| Formula | Symmetry | Theory | −ε′/ε″ (633 nm) | Solar energy absorption of an opaque layer [%] | T$_{vis}$ of a 10 nm film [%] | Width of the energy range where the principal components of Re ε differ in sign [eV] | Average interband ε₂ between 800 and 2500 nm |
|---|---|---|---|---|---|---|---|
| In$_2$SrBa$_2$ | P-3m1 | DFT-r2SCAN | 0.41 | 44 | 35 | 0.00 | 28 |
| BiSb$_2$ | Cm | r²SCAN+rVV10 | 0.18 | 28 | 8 | 0.00 | 69 |